First-principles data

r²SCAN+U predicts that CoFeF8 (space group #2) has a V/N of 12.4 A^3/atom.
PBEsol predicts that AlBPSb (space group #156) (at 3 GPa) has a min. optical phonon freq. at Γ (imag. as negative) of 78.03 cm^-1, a lattice thermal conductivity (κ_xx + κ_yy + κ_zz)/3 at room temperature of 77.92 W/m-K, a phonon thermal conductivity perpendicular to the c-axis at room temperature of 90.84 W/m-K, a lattice thermal conductivity in the c direction at room temperature of 52.09 W/m-K and a lattice thermal conductivity (κ_xx + κ_yy + κ_zz)/3 at room temperature with one isotope per element of 80.70 W/m-K.